Computed values

TaSi2(10-10)/Si(001) interface with P substituted for Si, 1.12×10¹⁴ per cm² by DFT-r2SCAN (remark: an idealized interface; this method failed its lab check) => change in n-type Schottky barrier height (doped − undoped) 0.00 eV